Q: What does r2SCAN meta-GGA give for CaMnGe₃ in P6₃/mmc?
A: The volume-normalized absorption cross section of a small nanosphere in water (400–700 nm) is 11 μm²/μm³ and the volume-normalized absorption cross section of a small nanosphere in water (700–1350 nm) is 3.4 μm²/μm³.

Task: estimate the r2SCAN meta-GGA result for V4W in R-3m.
Answer: volume-normalized absorption cross section of a small nanosphere in water (400–700 nm) 11 μm²/μm³ and volume-normalized absorption cross section of a small nanosphere in water (700–1350 nm) 5.3 μm²/μm³